DFT results

We ran PBEsol+DMFT on Al2Rh [Pmmm] and found that its γel is 1.971 mJ/(mol K²). When Sc3Rh4Sn [R-3m] is calculated with r2SCAN, the energy above the ground-state hull is 17 meV/atom, the cohesive energy Ec is 5.63 eV atom⁻¹, the density of states at the Fermi energy is 0.76 per eV per atom, the bare electronic specific heat coefficient γ is 14.40 mJ/(mol K²), the theoretical density is 8.38 g/cm3 and the spin-orbit-corrected formation energy per atom is -0.987 eV atom⁻¹. When SrGeIrO6 [P-31c] is calculated with r2SCAN, the vibrational entropy at 50 K is 14.4 J/(mol K), the vibrational entropy at 100 K is 46.8 J/(mol K), the vibrational entropy at 200 K is 114.3 J/(mol K), the vibrational entropy at 298 K is 173.7 J/(mol K), the vibrational entropy at 600 K is 306.0 J/(mol K) and the vibrational entropy at 1000 K is 414.9 J/(mol K). We ran r2SCAN on V3FeRh4 [Pmc2_1] and found that its energy above the ground-state hull is 5 meV/atom, its cohesive energy Ec is 5.44 eV atom⁻¹, its density of states at the Fermi energy is 0.48 per eV per atom, its bare electronic specific heat coefficient γ is 9.12 mJ/(mol K²) and its theoretical density is 9.61 g/cm3. When TbCuB5O10 [Ibam] is calculated with r2SCAN, the isochoric heat capacity CV at T = 50 K is 32 J/(mol K), the isochoric heat capacity CV at T = 100 K is 92 J/(mol K), the isochoric heat capacity CV at T = 200 K is 178 J/(mol K), the isochoric heat capacity CV at T = 298 K is 240 J/(mol K), the isochoric heat capacity CV at T = 600 K is 343 J/(mol K) and the isochoric heat capacity CV at T = 1000 K is 389 J/(mol K). We ran PBEsol+DMFT on LaTiPt2Ge2 [P-3m1] and found that its γel is 9.054 mJ/(mol K²). We ran PBEsol+DMFT on HfCo2Ag [P4/mmm] (same cell size and shape as HfCo2Cu) and found that its γel is 25.824 mJ/(mol K²). We ran r2SCAN+U on MnGa2SbO8 [Cmmm] and found that its energy above the ground-state hull is 88 meV/atom, its density of states at the Fermi energy is 0.19 per eV per atom, its bare electronic specific heat coefficient γ is 5.5 mJ/(mol K²), its theoretical density is 5.99 g/cm3 and its spin-orbit-corrected formation energy per atom is -1.769 eV atom⁻¹. When Cr2Co5Ni [I4/mmm] is calculated with PBEsol+DMFT, the γel is 47.184 mJ/(mol K²). We ran r2SCAN+rVV10 on alpha-Cs2CdI4 [P21/m] and found that its isochoric heat capacity CV at T = 50 K is 131.6 J/(mol K), its isochoric heat capacity CV at T = 100 K is 159.6 J/(mol K), its isochoric heat capacity CV at T = 200 K is 170.1 J/(mol K), its isochoric heat capacity CV at T = 298 K is 172.9 J/(mol K), its isochoric heat capacity CV at T = 600 K is 174.3 J/(mol K) and its isochoric heat capacity CV at T = 1000 K is 174.3 J/(mol K). We ran r2SCAN on TlAg2AsS4 [I222] and found that its vibrational entropy at 50 K is 84.8 J/(mol K), its vibrational entropy at 100 K is 162.4 J/(mol K), its vibrational entropy at 200 K is 269.6 J/(mol K), its vibrational entropy at 298 K is 341.6 J/(mol K), its vibrational entropy at 600 K is 475.2 J/(mol K) and its vibrational entropy at 1000 K is 576.0 J/(mol K). We ran r2SCAN on Ba2B12H12 [Fm-3] and found that its energy above the ground-state hull is 120 meV/atom, its cohesive energy Ec is 4.41 eV atom⁻¹, its density of states at the Fermi energy is 0.40 per eV per atom, its bare electronic specific heat coefficient γ is 24.7 mJ/(mol K²) and its theoretical density is 2.42 g/cm3. When Ta5Cr [P4/mmm] is calculated with PBEsol+DMFT, the γel is 20.220 mJ/(mol K²). We ran r2SCAN on LaNiRh2B [P4/mmm] and found that its energy above the ground-state hull is 21 meV/atom, its cohesive energy Ec is 5.75 eV atom⁻¹, its density of states at the Fermi energy is 0.13 per eV per atom, its bare electronic specific heat coefficient γ is 1.60 mJ/(mol K²) and its theoretical density is 9.28 g/cm3. When MgAu5Ga [P4/mmm] is calculated with r2SCAN, the energy above the ground-state hull is 61 meV/atom, the cohesive energy Ec is 3.34 eV atom⁻¹, the density of states at the Fermi energy is 0.32 per eV per atom, the bare electronic specific heat coefficient γ is 5.32 mJ/(mol K²), the theoretical density is 14.19 g/cm3 and the spin-orbit-corrected formation energy per atom is -0.248 eV atom⁻¹. When Sc5As3 [Pnma] is calculated with r2SCAN, the energy above the ground-state hull is 0.0 meV/atom, the cohesive energy Ec is 4.84 eV atom⁻¹, the density of states at the Fermi energy is 0.71 per eV per atom, the bare electronic specific heat coefficient γ is 13.28 mJ/(mol K²) and the theoretical density is 4.71 g/cm3. When Co4NiCu [P3m1] is calculated with PBEsol+DMFT, the γel is 105.48 mJ/(mol K²). When Ca2YScS4 [P2/m] is calculated with r2SCAN, the energy above the ground-state hull is 42 meV/atom, the cohesive energy Ec is 5.30 eV atom⁻¹, the density of states at the Fermi energy is 0.38 per eV per atom, the bare electronic specific heat coefficient γ is 7.28 mJ/(mol K²) and the theoretical density is 3.39 g/cm3. When Hf3Ti3Sn [P63/m] is calculated with r2SCAN, the energy above the ground-state hull is 75 meV/atom, the cohesive energy Ec is 5.32 eV atom⁻¹, the density of states at the Fermi energy is 0.79 per eV per atom, the bare electronic specific heat coefficient γ is 13.09 mJ/(mol K²), the theoretical density is 9.48 g/cm3 and the spin-orbit-corrected formation energy per atom is -0.123 eV atom⁻¹. We ran r2SCAN on TmWC2 [Pnma] (remark: 4f levels left out) and found that its energy above the ground-state hull is 0.0 meV/atom, its density of states at the Fermi energy is 0.28 per eV per atom, its bare electronic specific heat coefficient γ is 2.64 mJ/(mol K²), its theoretical density is 12.43 g/cm3 and its spin-orbit-corrected formation energy per atom is -0.433 eV atom⁻¹. When CsRb6Au2O [P1] is calculated with r2SCAN, the energy above the ground-state hull is 38 meV/atom, the cohesive energy Ec is 1.93 eV atom⁻¹, the density of states at the Fermi energy is 0.44 per eV per atom, the bare electronic specific heat coefficient γ is 10.5 mJ/(mol K²), the theoretical density is 3.48 g/cm3 and the spin-orbit-corrected formation energy per atom is -0.420 eV atom⁻¹. When Ta4CuC [Cm] is calculated with PET-MAD, harmonic, on a structure that the potential relaxed and DFT didn't, the edge ratio ν_high/ν_low of the lowest-lying vibrational band gap predicted by an ML potential (1 for a gapless spectrum) is 2.08, the MLIP zero-point energy E_ZPE is 40.6 meV/atom and the vibrational entropy at 298 K from a machine-learning potential is 192.6 J/(mol K). When VNi6In [P4/mmm] is calculated with r2SCAN, the energy above the ground-state hull is 5 meV/atom, the cohesive energy Ec is 4.54 eV atom⁻¹, the density of states at the Fermi energy is 0.17 per eV per atom, the bare electronic specific heat coefficient γ is 3.20 mJ/(mol K²) and the theoretical density is 9.20 g/cm3. We ran PBEsol+DMFT on diiron boride (Fe2B) [I4/mcm] (biaxially strained by +1.2% in the (001) plane) and found that its γel is 41.49 mJ/(mol K²). When unstrained Fe2B (I4/mcm) is measured, the Sommerfeld coefficient is 10.641 mJ/(mol K²). When Ba2PtAuIn4 [Amm2] is calculated with r2SCAN, the energy above the ground-state hull is 18 meV/atom, the cohesive energy Ec is 3.55 eV atom⁻¹, the density of states at the Fermi energy is 0.52 per eV per atom, the bare electronic specific heat coefficient γ is 9.76 mJ/(mol K²), the theoretical density is 8.35 g/cm3 and the spin-orbit-corrected formation energy per atom is -0.701 eV atom⁻¹. When Hf3Co6AlIn2 [Immm] is calculated with PBEsol+DMFT, the γel is 82.19 mJ/(mol K²). We ran PBEsol+DMFT on PdPtSb2 [P-3m1] and found that its γel is 4.384 mJ/(mol K²). We ran r2SCAN on Sr2Zn4Ga3Si [P-4m2] and found that its energy above the ground-state hull is 54 meV/atom, its cohesive energy Ec is 2.63 eV atom⁻¹, its density of states at the Fermi energy is 0.36 per eV per atom, its bare electronic specific heat coefficient γ is 8.4 mJ/(mol K²) and its theoretical density is 5.63 g/cm3. When ordered Cd0.5Zn0.5Se [P-4m2] is calculated with r2SCAN+rVV10, the isochoric heat capacity CV at T = 50 K is 19.4 J/(mol K), the isochoric heat capacity CV at T = 100 K is 35.2 J/(mol K), the isochoric heat capacity CV at T = 200 K is 45.2 J/(mol K), the isochoric heat capacity CV at T = 298 K is 47.6 J/(mol K), the isochoric heat capacity CV at T = 600 K is 49.4 J/(mol K) and the isochoric heat capacity CV at T = 1000 K is 49.6 J/(mol K). When Mn4Ta2O9 [P-3c1] is calculated with r2SCAN+U, the isochoric heat capacity CV at T = 50 K is 46 J/(mol K), the isochoric heat capacity CV at T = 100 K is 130 J/(mol K), the isochoric heat capacity CV at T = 200 K is 242 J/(mol K), the isochoric heat capacity CV at T = 298 K is 296 J/(mol K), the isochoric heat capacity CV at T = 600 K is 350 J/(mol K) and the isochoric heat capacity CV at T = 1000 K is 364 J/(mol K). We ran r2SCAN+rVV10 on InSbSe [Cm] and found that its vibrational entropy at 50 K is 26.4 J/(mol K), its vibrational entropy at 100 K is 57.9 J/(mol K), its vibrational entropy at 200 K is 102.0 J/(mol K), its vibrational entropy at 298 K is 130.2 J/(mol K), its vibrational entropy at 600 K is 181.5 J/(mol K) and its vibrational entropy at 1000 K is 219.6 J/(mol K). We ran PBEsol+DMFT on RhCd3Cu4 [I4/mmm] and found that its γel is 7.088 mJ/(mol K²).